Computed values

compound; symmetry; functional; result
AlGa₃In₃Sb₇; R3m; PBEsol; "minimum optical phonon frequency ω_min at the Γ point (imaginary modes negative) 21.95 cm⁻¹; mean κ_lat (T = 300 K) 9.353 W/m-K; κ_ph(300 K) perpendicular to the c axis 10.21 W/m-K; c-axis κ_lat at 300 K 7.640 W/m-K; average κ_L at 300 K (isotopically pure) 9.431 W/m-K"
La3IrAs; Cmcm; r2SCAN+rVV10; crystallographic density D_x 7.78 g cm⁻³